Calculated properties

HoCo2Si2 [I4/mmm] by r2SCAN (remark: 4f moments left out) → total magnetic moment 0.00 μB per formula unit
Swarts reagent [Ama2] by r²SCAN+rVV10 → total magnetic moment 0.00 μB per formula unit
Nd2O4Pd [I4/mmm] by r2SCAN (remark: 4f moments left out) → total magnetic moment 0.00 μB per formula unit
BaMgS4Si [I-4] by r²SCAN+rVV10 → total magnetic moment 0.00 μB per formula unit
Ca2LiSr [F-43m] by PBE → total magnetic moment 0.00 μB per formula unit
CrMnSe4 [C2/m] by LDA → total magnetic moment 5.16 μB per formula unit
iron platinum [R-3m] by revPBE → total magnetic moment 3.14 μB per formula unit
NbAgCo4 [F-43m] by HSE06 (remark: doubtful) → total magnetic moment 5.99 μB per formula unit
low-temperature phase MnBi [P63/mmc] by r2SCAN → total magnetic moment 3.95 μB per formula unit
Sc3CoC4 [Immm] by r2SCAN (remark: the magnetic order is undecided) → total magnetic moment 0.00 μB per formula unit
K4CeY3Se8 [R-3m] by r²SCAN+rVV10 → total magnetic moment 1.00 μB per formula unit
CrFe3Sb4 [P-3m1] by PBEsol (remark: other calculations of this phase find no net moment) → total magnetic moment 5.18 μB per formula unit